Simulation summary

formula; space group; functional; total magnetic moment per atom [μB/atom]
Fe8CoNi; P3m1, no. 156; r2SCAN meta-GGA; 2.49
HfFeC; P-62m, no. 189; r2SCAN meta-GGA; 0.12